Simulation summary

| crystal | symmetry | functional | result |
|---|---|---|---|
| Zr2Au3Al2 | C2/m | r²SCAN | energy above hull 69 meV/atom; cohesive energy 4.70 eV/atom; states at Fermi level 0.37 per eV per atom; unenhanced Sommerfeld coefficient 6.02 mJ/(mol K²); density 10.81 g/cm³; formation energy with spin-orbit coupling -0.611 eV/atom |
| Sc$_{6}$Ge$_{2}$SbS$_{3}$ | No. 12 | r²SCAN | energy above hull 48 meV/atom; cohesive energy 5.14 eV/atom; states at Fermi level 0.23 per eV per atom; unenhanced Sommerfeld coefficient 6.4 mJ/(mol K²); density 4.33 g/cm³; formation energy with spin-orbit coupling -1.534 eV/atom |
| Ba$_{2}$Ni$_{3}$Al$_{9}$ | No. 15 | r²SCAN | energy above hull 196 meV/atom; cohesive energy 3.88 eV/atom; states at Fermi level 0.25 per eV per atom; unenhanced Sommerfeld coefficient 8.4 mJ/(mol K²); density 4.59 g/cm³ |
| MnCoNiSb | No. 216 | r²SCAN | energy above hull 171 meV/atom; cohesive energy 3.90 eV/atom; states at Fermi level 0.58 per eV per atom; unenhanced Sommerfeld coefficient 5.44 mJ/(mol K²); density 8.79 g/cm³; formation energy with spin-orbit coupling -0.110 eV/atom |
| Ag$_{2}$BiSbTe$_{4}$ | No. 10 | r2SCAN+rVV10 | energy above hull 16 meV/atom; cohesive energy 2.85 eV/atom; states at Fermi level 0.13 per eV per atom; unenhanced Sommerfeld coefficient 2.40 mJ/(mol K²); density 7.71 g/cm³; formation energy with spin-orbit coupling -0.112 eV/atom |
| Hf$_{4}$Fe$_{3}$Ru | No. 123 | r²SCAN | energy above hull 48 meV/atom; cohesive energy 6.03 eV/atom; states at Fermi level 0.23 per eV per atom; unenhanced Sommerfeld coefficient 4.24 mJ/(mol K²); density 12.89 g/cm³; formation energy with spin-orbit coupling -0.324 eV/atom |
| Sc$_{4}$GeS$_{2}$ | No. 63 | r²SCAN | energy above hull 27 meV/atom; cohesive energy 5.24 eV/atom; states at Fermi level 0.65 per eV per atom; unenhanced Sommerfeld coefficient 10.78 mJ/(mol K²); density 3.87 g/cm³ |
| MoCr$_{5}$Si$_{2}$ | No. 115 | r²SCAN | energy above hull 43 meV/atom; cohesive energy 4.21 eV/atom; states at Fermi level 0.58 per eV per atom; unenhanced Sommerfeld coefficient 10.88 mJ/(mol K²); density 7.03 g/cm³ |
| Ba$_{2}$AuIn$_{4}$Ga$_{3}$ | No. 115 | r²SCAN | energy above hull 45 meV/atom; cohesive energy 3.08 eV/atom; states at Fermi level 0.36 per eV per atom; unenhanced Sommerfeld coefficient 8.4 mJ/(mol K²); density 7.21 g/cm³; formation energy with spin-orbit coupling -0.524 eV/atom |
| MnCu$_{5}$Zn$_{6}$ | No. 71 | r²SCAN | energy above hull 30 meV/atom; cohesive energy 2.72 eV/atom; states at Fermi level 0.29 per eV per atom; unenhanced Sommerfeld coefficient 8.2 mJ/(mol K²); density 8.30 g/cm³ |
| NdRhGe | No. 62 | r²SCAN | energy above hull 7 meV/atom; states at Fermi level 0.57 per eV per atom; unenhanced Sommerfeld coefficient 4.05 mJ/(mol K²); density 8.91 g/cm³ |
| Cs$_{4}$NaAu$_{3}$ | No. 25 | r²SCAN | energy above hull 43 meV/atom; cohesive energy 2.01 eV/atom; states at Fermi level 0.26 per eV per atom; unenhanced Sommerfeld coefficient 4.88 mJ/(mol K²); density 5.27 g/cm³; formation energy with spin-orbit coupling -0.216 eV/atom |
| Sc4InSnN | Cmcm | r²SCAN | energy above hull 40 meV/atom; cohesive energy 4.87 eV/atom; states at Fermi level 0.10 per eV per atom; unenhanced Sommerfeld coefficient 1.68 mJ/(mol K²); density 4.94 g/cm³; formation energy with spin-orbit coupling -1.075 eV/atom |
| Ca$_{5}$MgIn$_{6}$ | No. 71 | r²SCAN | energy above hull 31 meV/atom; cohesive energy 2.73 eV/atom; states at Fermi level 0.33 per eV per atom; unenhanced Sommerfeld coefficient 9.2 mJ/(mol K²); density 4.63 g/cm³ |
| Ca$_{4}$CuAu | No. 15 | r²SCAN | energy above hull 78 meV/atom; cohesive energy 2.90 eV/atom; states at Fermi level 0.69 per eV per atom; unenhanced Sommerfeld coefficient 9.78 mJ/(mol K²); density 3.93 g/cm³; formation energy with spin-orbit coupling -0.301 eV/atom |
| TaCr$_{3}$Ga$_{2}$C$_{2}$ | No. 156 | r²SCAN | energy above hull 49 meV/atom; cohesive energy 5.12 eV/atom; states at Fermi level 0.24 per eV per atom; unenhanced Sommerfeld coefficient 4.56 mJ/(mol K²); density 8.28 g/cm³; formation energy with spin-orbit coupling -0.207 eV/atom |